DFT results

Formula	Symmetry	Theory	PBE magnetic anisotropy constant K [MJ/m³]	MCA energy per magnetic site calculated with the PBE functional [meV]	μ_orb(PBE) of the highest-moment atom [μB]
hexagonal Laves phase Mn2Co3Ge	P63/mmc	PBE with spin-orbit coupling in second variation	0.38	0.037	0.019